{"formula": "ordered Ba0.5Sr0.5TcO3", "sg": "I4/mmm", "xc": "HSE06", "net spin moment [μB per atom]": 0.0}
{"formula": "amorphous (ZrO2)0.571(HfO2)0.286(Y2O3)0.143", "xc": "r2SCAN+rVV10", "remark": "a learned potential made the glass", "density d [g/cm^3]": 6.46}